Compound	Space group	Functional	Remark	Result
monoclinic ordered MgGeS1.5Se0.5	C2/m	DFT (LDA)	doubtful: it includes the strain energy of another functional's geometry	formation energy -1.01 eV per atom
NaTlCd2Br6	C2/c	r2SCAN+rVV10	-	nearest-neighbour Cd–Br distance 2.55 angstrom; nearest-neighbour Na–Br distance 2.87 angstrom; nearest-neighbour Tl–Br distance 3.18 angstrom